Computed values

DFT (PBEsol) run on In3B3P2Sb3As (P1) finished: unit cell volume = 258.9 Å³, number of atoms in the cell = 12
rVV10 run on Pd3TeSe5 (P3m1) finished: unit-cell volume = 196.3 Å³, number of atoms in the cell = 9
SOGGA run on KRbTiBrCl5 (Imm2) finished: unit cell volume = 483.7 Å³, number of atoms in the cell = 18, volume per atom = 26.87 Å³
DFT (PBEsol) run on zinc-blende CdS (F-43m) finished: conventional cell volume (Z = 4) = 198.5 Å³
DFT (PBE) run on Mg3Co2Ga (Fd-3m) finished: unit-cell volume = 1516 Å³, number of atoms in the cell = 96
r²SCAN-L run on Ti2AlC MAX phase (P63/mmc) finished: volume of the conventional unit cell (8 atoms) = 110.3 Å³, volume per atom = 13.79 Å³
mBEEF run on L12 MgAl3 finished: unit-cell volume (Z = 1) = 68.28 Å³, volume per atom = 17.07 Å³
hybrid DFT (HSE06) run on MgZr3 (P63/mmc) finished: conventional cell volume = 180.0 Å³, number of formula units Z = 2